DFT results

Hg4 Mg2 S5 Se1 (P3m1, trigonal) | PBE | unit cell volume 315.5 Å³ | number of atoms in the cell 12
Ag2 Al2 Ni1 Rh1 Ti2 (P4mm, tetragonal) | r²SCAN | volume of the unit cell (Z = 1) 120.7 Å³ | volume per atom 15.09 Å³
C1 Nb1 Se1 Ti1 (P-3m1, trigonal) | PBE | cell volume V 113.4 Å³ | number of formula units Z 2
MoCoB (Pnma) | r2SCAN+rVV10 | unit cell volume 120.1 Å³ | number of formula units Z 4
Co2 Fe2 Ni1 (R3m, rhombohedral) | PBEsol | unit cell volume (hexagonal axes, 15 atoms) 160.7 Å³ | volume per atom 10.71 Å³
zinc tin nitride (ZnSnN2) (R-3m, rhombohedral) | LDA | cell volume (hexagonal axes) 131.8 Å³ | number of formula units Z 3
Al1 Co4 Fe3 (R-3m, rhombohedral) | r²SCAN | unit cell volume (hexagonal axes, Z = 3) 274.3 Å³
Al1 Ir2 Zn1 (P4/mmm, tetragonal) | r2SCAN-L | cell volume 54.74 Å³ | number of atoms in the cell 4 | volume per atom 13.68 Å³
Cu1 Zn3 (I4/mmm, tetragonal) | r2SCAN+SOC | cell volume 104.7 Å³ | number of formula units Z 2
Mn3 O5 Y1 (P63/mmc, hexagonal) | r2SCANh | conventional cell volume 231.1 Å³ | number of formula units Z 2
Cd1 Mg1 Mo1 O6 Sr1 (F-43m, cubic) | PBEsol | conventional cell volume 475.4 Å³ | number of atoms in the cell 40
InVP2Cl2 (Pm) | PBE+D3(BJ) | cell volume V 121.8 Å³ | number of formula units Z 1
Ti2CrCoIr2Ga2 (P-4m2) | r²SCAN | volume of the unit cell (Z = 1) 110.9 Å³
YScO3 (R3c) | MACE-MPA-0 (machine-learned potential) | unit-cell volume (hexagonal axes) 396.3 Å³ | number of formula units Z 6
Ba2IrAgC (P4/mmm) | r²SCAN | conventional cell volume 133.3 Å³ | number of formula units Z 1
La3ScAs5 (P63/mcm) | r²SCAN | unit-cell volume (18 atoms) 433.1 Å³
MgZr2Ir9 (P4/mmm) | r²SCAN | conventional cell volume (12 atoms) 181.9 Å³
Bi11 O36 Sb1 Sc12 (P1, triclinic) | r²SCAN | unit cell volume (Z = 1) 826.2 Å³
Mg3Ag2Te4 (P-43m) | PBE+D3(BJ) | volume of the unit cell 277.7 Å³ | number of atoms in the cell 9 | volume per atom 30.85 Å³
Sn4SSe3 (Cm) | r2SCAN+rVV10 (remark: doubtful: the k-mesh, or the interpolation on it, may be too coarse) | volume of the unit cell 844.3 Å³ | number of formula units Z 4
Ge2 Lu1 Sc1 V2 (I4mm, tetragonal) | r²SCAN | volume of the conventional unit cell 222.5 Å³ | number of atoms in the cell 12
NaSbSe2 (R-3m) | PBEsol | volume of the unit cell (hexagonal axes, Z = 3) 304.0 Å³
LaYRh2 (Pm) | HSE12+SOC | volume of the conventional unit cell (Z = 1) 88.55 Å³
Fe1 Rh2 Se4 (P-1, triclinic) | HSE06 (remark: doubtful: the cell isn't fully relaxed) | unit cell volume (Z = 1) 136.0 Å³ | volume per atom 19.43 Å³
As1 B4 Sb3 (R3m, rhombohedral) | PBEsol | unit cell volume (hexagonal axes) 402.1 Å³ | number of atoms in the cell 24 | volume per atom 16.76 Å³
NiPdZn2 (P4/mmm) | r²SCAN | unit-cell volume 51.04 Å³ | number of atoms in the cell 4 | volume per atom 12.76 Å³
Au1 Co2 Hf2 (P4/mbm, tetragonal) | PBEsol | unit-cell volume (10 atoms) 153.6 Å³ | volume per atom 15.36 Å³
Ag2 Ni1 Sn1 (Pm, monoclinic) | MACE-MPA-0 (machine-learned potential) | unit-cell volume 138.6 Å³ | number of atoms in the cell 8 | volume per atom 17.33 Å³
Mn1 Pd1 (R-3m, rhombohedral) | PBEsol (remark: not the ground state) | unit-cell volume (hexagonal axes) 86.47 Å³ | number of formula units Z 3
La1 Se3 Y2 (P-3m1, trigonal) | r2SCAN+rVV10 | volume of the unit cell 150.3 Å³ | number of atoms in the cell 6
rocksalt potassium bromide (Fm-3m, cubic) | HSE06 | unit cell volume (8 atoms) 293.7 Å³
Al2Te2ClI (P1) | r2SCAN+D3(BJ) | cell volume V 207.7 Å³ | number of atoms in the cell 6 | volume per atom 34.62 Å³